Simulation summary

Q: What does r²SCAN give for ZnIrTi6 (Pm-3)?
A: The magnetisation is 0.34 T and the spin polarisation at Fermi level is -5 %.

Task: estimate the r²SCAN+rVV10 result for MnBaCsS4 (P21/m).
Answer: magnetisation 0.12 T

Q: What does r²SCAN give for Tl2PtNp3O12 (R-3m)?
A: The magnetisation is 0.037 T.

Q: What does r²SCAN give for Ni3La2Ge (P-6m2)?
A: The magnetisation is 0.045 T and the spin polarisation at Fermi level is 3 %.

Task: estimate the r²SCAN result for MgY2 (P4/mmm).
Answer: magnetisation 0.031 T and spin polarisation at Fermi level -3 %

Q: What does r²SCAN give for MnAu8Ga2 (P-1)?
A: The magnetisation is 0.28 T and the spin polarisation at Fermi level is -6 %.

Q: What does r²SCAN+rVV10 give for PuCuCl4 (C2/c)?
A: The magnetisation is 0.36 T.

Task: estimate the r²SCAN result for Eu2GeS4 (P21).
Answer: magnetisation 0.95 T